First-principles data

With r2SCAN+rVV10, we obtain for Ge2RuI6 (space group C2/m) an energy relative to competing phases of 38 meV/atom.

Calculations on cubic HfNiGe (space group F-43m) with LDA (VWN) yield a direction-averaged hole mass m<sub>h</sub> (harmonic mean) of 0.538 m0.